Calculated properties

NiCo4Pd (space group P2/m) / r2SCAN (remark: another spin order may be lower) / magnetic moment per formula unit: 8.42 μB
Ba2Ni2O5 (space group R-3m, no. 166) / HSE06 / magnetic moment per formula unit: 0.00 μB
Mn3GaC (space group Pm-3m, no. 221) / r2SCAN / magnetic moment per formula unit: 0.00 μB
Zr3Mn4Si4 (space group Immm, no. 71) / r2SCAN / magnetic moment per formula unit: 0.00 μB
Ta2Nb3Fe (space group Cm, no. 8) / HSE12s (remark: another spin order may be lower) / magnetic moment per formula unit: 1.28 μB
MnNi3H4 (space group Pm-3m, no. 221) / r2SCAN / magnetic moment per formula unit: 0.00 μB
MnScAlS2Se2 (space group P1, no. 1) / HSE06 (remark: another spin order may be lower) / magnetic moment per formula unit: 5.00 μB
Sc3MgCo2 (space group P4/mmm, no. 123) / r2SCAN / magnetic moment per formula unit: 1.08 μB
Pd2PtAs (space group I-4, no. 82) / HSE06 / magnetic moment per formula unit: 0.00 μB
MnHfSb2 (space group P-3m1, no. 164) / BLYP / magnetic moment per formula unit: 3.35 μB
NaSc28As24Te8 (space group P-3m1, no. 164) / r2SCAN+rVV10 / magnetic moment per formula unit: 0.00 μB
Al2SnAs2 (space group Pnma) / HSE06+D3 / magnetic moment per formula unit: 0.00 μB
RuFeCo4 (space group Pmmm, no. 47) / PBEsol+SOC (remark: another spin order may be lower) / magnetic moment per formula unit: 7.26 μB
NiPd4Au2 (space group Cmmm, no. 65) / r2SCAN / magnetic moment per formula unit: 0.00 μB
V2Fe3Al (space group P4/mmm, no. 123) / PBEsol (remark: other calculations of this phase find no net moment) / magnetic moment per formula unit: 0.75 μB
Rb6OsF12 (space group R-3, no. 148) / r2SCAN / magnetic moment per formula unit: 4.00 μB